DFT results

Na2Au2P2S6 (space group C2) by DFT-r2SCAN → energy above the hull (EAH) 4 meV atom⁻¹, crystal binding energy relative to isolated atoms 3.39 eV per atom, volumetric mass density 4.23 g/cm³, E_form (SOC) -0.589 eV per atom
Ca2Mg4Zn3 intermetallic (space group C2/m) by DFT-r2SCAN → G 21.3 GPa, Young's modulus (Y) 53.8 GPa, ν 0.26, volumetric mass density 2.99 g/cm³, bulk modulus under hydrostatic loading 37.3 GPa, universal anisotropy index (5G_V/GR + KV/KR − 6) 0.48